formula	space group	method	plasma frequency [eV]	rms Fermi velocity [×10⁵ m/s]	resistivity times mean free path [×10⁻¹⁶ Ω m²]	lowest plasma frequency [eV]	highest plasma frequency [eV]	resistivity times mean free path along best axis [×10⁻¹⁶ Ω m²]
CuGaY2	#123	r2SCAN	3.97	4.66	15.5	3.86	4.02	15.3